DFT (r2SCAN) predicts that rhombohedral Gd2Ni [R-3m] has a total magnetic moment of 0.00 μB/formula unit.
DFT (r2SCAN) predicts that hexagonal Fe3Mn3PSb2 [P-6] (remark: another spin order may be lower) has a total magnetization per formula unit of 15.15 μB.